Simulation summary

Within r2SCAN+D3(BJ)+SOC, Sc3ZnIn2 (space group P4/mmm) is found to have a unit cell volume of 123.2 Å³ and a number of formula units Z of 1.
Li4BaN2 (space group I41/amd) was studied in PBEsol, where its volume of the conventional unit cell equals 408.9 Å³ and its number of atoms in the cell equals 28.
Within r²SCAN, Fe3Ni2Ir4 (space group C2/m) is found to have a unit cell volume (Z = 2) of 231.1 Å³.
Pt2BC2 (space group I4/mmm) was studied in SevenNet-l3i5 (machine-learned potential), where its conventional cell volume equals 109.3 Å³ and its number of atoms in the cell equals 10.